Calculated properties

- Bi3AsSe3 [P21/m], (10-1) surface, ending in Se over Se and Bi: r²SCAN+rVV10 surface formation energy 0.32 J/m^2
- Ti2BN [No. 8], (20-1) surface: r2SCAN surface formation energy 2.58 J/m^2
- GaHf2C [No. 194], (10-11) surface, terminated by a half-occupied layer of C, with Ga beneath: r2SCAN surface formation energy 2.14 J/m^2
- BaSiAs2 [No. 122], (101) surface: r²SCAN+rVV10 surface formation energy 0.79 J/m^2
- Mg2HfSe4 [Cmmm], (010) surface: r²SCAN+rVV10 surface formation energy 0.53 J/m^2
- AlV2C [No. 160], (11-20) surface, 4.3 Å slab: PET-MAD-S 1.6 (machine-learned potential) surface formation energy 2.85 J/m^2
- YCuZn4 [P-6m2], (11-20) surface: PBEsol surface formation energy 1.48 J/m^2
- Sr2MnWO6 [P21/c], (010) surface, ending in O over O: r²SCAN+U surface formation energy 1.05 J/m^2